Simulation summary

- Mg6ZnGa2 [C2/m]: r2SCAN meta-GGA interstitial electron count per f.u. 0.42
- Zr2RuZn3 [R-3m]: r2SCAN meta-GGA color coordinate L* 80, redness (a*) -1, CIELAB b* 2, chroma C* 3
- NdPuN2I [P2_1/m]: r2SCAN meta-GGA mean Bader charge on neodymium atoms 1.92 e, mean Bader charge on plutonium atoms 1.97 e, mean Bader charge on nitrogen atoms -1.57 e, mean Bader charge on iodine atoms -0.76 e
- N2H8AtCl [F-43m], at 1.5 GPa: DFT (PBEsol) static dielectric constant 9.1
- Cd2MgSe2Te [Immm]: DFT (PBEsol) lowest zone-center optical phonon frequency (negative if imaginary) 35.34 cm-1
- Cs2TaCl4F2 [C2/m]: HSE06 hybrid DFT theoretical E_gap 2.47 eV
- MgCoP4O12 [C2/c]: r2SCAN+U and HSE06 ε_inf 2.55, ε_ion 2.95, RI 1.60, n_max − n_min 0.018, reflectance in the transparent region below the gap 0.053, electronic polarisability 17.3 Å³ per formula unit
- Ca2NiIr2 [Immm]: r2SCAN meta-GGA optical reflectivity R at 450 nm 49 %, optical reflectivity R at 550 nm 49 %, optical reflectivity R at 633 nm 52 %, optical reflectivity R at 650 nm 52 %